Computed values

YSi$_{2}$ (Fddd) / DFT-PBEsol / near-Fermi-level density of states (DOS, window half-width ≈ 0.4 eV) 0.432 states/eV per atom